Simulation summary

When Ra2LuMoO6 in Fm-3m is calculated with r²SCAN, the cell volume (40 atoms) is 593.7 Å³.